First-principles data

WReS3Te (P3m1) by HSE06+D3(BJ) -> elastic constant C33 90.96 GPa, elastic constant C44 25.89 GPa, Poisson's ratio (Hill average) 0.223
B2PBi (R3m) by DFT (r2SCAN) -> volume 15.9 Å³/atom
orthorhombic DyNiIn2 (Cmcm, no. 63) by DFT (r2SCAN) -> nearest neighbours (Ni–In) 2.65 Å, nearest neighbours (Dy–Ni) 2.91 Å
alpha-MgCl2, nanosheet, 1L by rev-vdW-DF2 -> surface ionization energy 8.40 eV
Y6N5F (C2/m) by DFT (r2SCAN) (remark: metallic, and in good metals electrons carry most of the heat) -> bulk over shear modulus 1.39, longitudinal sound speed 7.06 km/s, transverse sound speed 4.28 km/s, mean sound speed 4.73 km/s, Debye temperature 575 K, minimum lattice thermal conductivity 1.4 W/(m K)
cubic AcUN3 (Pm-3m, no. 221) by r2SCAN shifted to the HSE06 gap -> refractive index at long wavelengths 3.04, electronic permittivity 9.23, refractive index at 589 nm 3.49, onset of direct absorption at 1 per μm 2.40 eV, calculated onset above band gap 0.29 eV, onset of direct absorption at 10 per μm 2.56 eV
monoclinic Li3Zn2SbO6 (C2/m, no. 12) by DFT (r2SCAN) -> net magnetic moment 0.00 μB/atom
Ba2CuAg3O4 (C2/m) by DFT (r2SCAN) -> formation energy -1.34 eV/atom
rhombohedral Mg2CrV3O8 (R-3, no. 148) by r2SCAN+U -> Curie temperature 77 K, mean field temperature 143 K, Curie Weiss temperature -102 K, magnon bandwidth 37 meV, spin wave stiffness 86 meV Å², exchange stiffness 0.70 pJ/m
monoclinic Si2P3H (Cc, no. 9) by DFT (r2SCAN) -> volume 17.8 Å³/atom
Al2O3, interstitial gold diffusion, θ-phase, 1+ charge state by CCSD(T) embedded in RPA+ (remark: this method missed its lab check) -> migration barrier (along [0 1 0]) 0.39 eV
monoclinic Mg3ZnV8O16 (C2, no. 5) by r2SCAN+U -> hole mass (at 22° from [101]) 4.1 m_e, hole mass (at 22° from [10−1]) 4.2 m_e, hole mass (along b) 15 m_e